Calculated properties

r2SCAN with HSE06 band edges run on cubic indium zinc sulfide [Fd-3m], nickel substituting for zinc, optimal growth conditions for forming the defect finished: defect formation energy ΔH_D,q (q = +4, E_F = E_V) = -0.33 eV, defect formation energy ΔH_D,q (q = +3, E_F = E_V) = -0.34 eV, defect formation energy ΔH_D,q (q = +2, E_F = E_V) = 0.14 eV, defect formation energy ΔH_D,q (q = +1, E_F = E_V) = -0.11 eV, defect formation energy ΔH_D,q (q = 0, E_F = E_V) = 0.44 eV, defect formation energy ΔH_D,q (q = -1, E_F = E_V) = 2.33 eV
r2SCAN+rVV10 with HSE06 band edges run on Mg2In2Se5 [P-3m1], Sn on In's site, in the growth that favours it most (remark: further charges may be stable) finished: defect formation energy ΔH_D,q (q = +1, E_F = E_V) = -0.33 eV, defect formation energy ΔH_D,q (q = -1, E_F = E_V) = 2.26 eV
r2SCAN with HSE06 band edges run on Ba2Hf3O8 [C2/m], oxygen vacancy, lattice site 8j, frac. coords. 0.09 0.22 0.89, grown under conditions where the defect forms most readily finished: defect formation energy ΔH_D,q (q = +2, E_F = E_V) = -6.50 eV, defect formation energy ΔH_D,q (q = +1, E_F = E_V) = -3.13 eV, defect formation energy ΔH_D,q (q = 0, E_F = E_V) = 1.29 eV, defect formation energy ΔH_D,q (q = -1, E_F = E_V) = 6.71 eV, defect formation energy ΔH_D,q (q = -2, E_F = E_V) = 12.47 eV
r2SCAN with HSE06 band edges run on polonium(IV) oxide [Fm-3m], polonium interstitial, optimal growth conditions for forming the defect finished: defect formation energy ΔH_D,q (q = +6, E_F = E_V) = -3.80 eV, defect formation energy ΔH_D,q (q = +5, E_F = E_V) = -2.94 eV, defect formation energy ΔH_D,q (q = +4, E_F = E_V) = -2.01 eV